First-principles data

Calculations on triclinic TlH2I4 (P1, no. 1) with r2SCAN+rVV10 yield a formation energy of -0.16 eV/atom.